DFT results

| crystal | space group | functional | remark | result |
|---|---|---|---|---|
| V₃CrPt₁₂ | Im-3m | PBEsol | another spin order may be lower | net moment per formula unit 6.40 μB |
| K₃LuBr₆ | P-31c | r2SCAN+rVV10 | - | net magnetic moment per formula unit 0.00 μB |
| BiInS2 | R-3m | r2SCAN+rVV10 | - | net magnetic moment 0.00 μB per formula unit |
| VMnSi₃ | Cmcm | PBE | another spin order may be lower | magnetic moment 2.23 μB per formula unit |
| RhCo | P-6m2 | PBEsol | - | total spin moment 2.37 μB per formula unit |
| Cs₂NaCrF₆ | Fm-3m | LDA+U | - | total magnetic moment 3.0 μB/formula unit |
| LaBe₂H₇ | R-3m | r2SCAN | - | magnetic moment per formula unit 0.00 μB |
| Zn2In3MnS8 | R-3m | BLYP | another spin order may be lower | magnetic moment per formula unit 4.00 μB |
| MgRh5In4 | C2/m | r2SCAN | - | net magnetic moment 0.00 μB per formula unit |
| CdInAsTe | R3m | r2SCAN+rVV10 | - | magnetic moment 0.00 μB per formula unit |
| Zr₃Nb₂Os₃ | P6₃/mcm | PBEsol | - | total spin moment 0.00 μB/formula unit |
| Fe₄PtPd₂Ni₃ | P4mm | HSE06 | another spin order may be lower | magnetic moment 16.26 μB/formula unit |